Computed values

Within r²SCAN+rVV10 with HSE06 band edges, Sn incorporated on the Sb sublattice in Ba<sub>5</sub>Sb<sub>4</sub> (space group No. 64) (at (0, 0.11, 0.61), Wyckoff 8f, defect E<sub>form</sub> minimized over allowed chemical potentials) (remark: further charges may be stable) is found to have a ΔH<sub>f</sub> (E<sub>F</sub> = E<sub>VBM</sub> + E<sub>g</sub>/2) of 0.11 eV.
Ga<sub>8</sub>N<sub>3</sub>As<sub>4</sub>Sb (space group No. 156) was studied in GGA-PBEsol, where its ΔH<sub>f</sub> equals -0.04 eV per atom.